Simulation summary

Task: estimate the r²SCAN+rVV10 result for Ba₅O₂S₃ (No. 139).
Answer: total magnetization per formula unit 0.00 μ_B

Task: estimate the r²SCAN+rVV10 result for YNi₂Ga₂ (No. 129) (remark: the magnetic order is undecided).
Answer: total magnetization per formula unit 0.00 μ_B

Task: estimate the r²SCAN+rVV10 result for Ag₃SbSe₄ (No. 121).
Answer: total magnetization per formula unit 0.00 μ_B

Q: What does DFT-r2SCAN give for Gd2SnH2 (I4/mmm)?
A: The total magnetization per formula unit is 0.00 μ_B.

Q: What does DFT-PBE give for WReS₄ (No. 187) (remark: another spin order may be lower)?
A: The total magnetization per formula unit is 0.58 μ_B.

Task: estimate the PBE+U result for Co₂SO₆ (No. 136).
Answer: total magnetization per formula unit 0.00 μ_B

Task: estimate the rev-vdW-DF2 result for chromium phosphorus tetrasulfide (No. 12) (remark: other calculations of this phase find no net moment).
Answer: total magnetization per formula unit 3.0 μ_B

Task: estimate the DFT-HSE06 result for Ba₂NiB₂O₆ (No. 12) (remark: other calculations of this phase find no net moment).
Answer: total magnetization per formula unit 2.00 μ_B

Q: What does DFT-PBEsol give for K₂Nb₄O₁₁ (No. 1)?
A: The total magnetization per formula unit is 0.00 μ_B.

Task: estimate the r²SCAN+rVV10 result for Tl2UTe2Br2 (P-1).
Answer: total magnetization per formula unit 0.00 μ_B

Q: What does DFT-r2SCAN give for MgRh₆Ge₄ (No. 187)?
A: The total magnetization per formula unit is 0.00 μ_B.

Q: What does DFT-r2SCAN give for La2HgSb4 (P-4m2)?
A: The total magnetization per formula unit is 0.00 μ_B.

Q: What does r²SCAN+rVV10 give for Nb₃TeI₄Br₃ (No. 156)?
A: The total magnetization per formula unit is 0.00 μ_B.

Q: What does DFT-r2SCAN give for HfFe₄Rh (No. 216)?
A: The total magnetization per formula unit is 10.55 μ_B.

Q: What does PBE+U give for CsNa₂Mn₂F₇ (No. 139)?
A: The total magnetization per formula unit is 0.00 μ_B.

Q: What does DFT-r2SCAN give for TbNi₂B₂C (No. 139) (remark: 4f moments left out)?
A: The total magnetization per formula unit is 0.00 μ_B.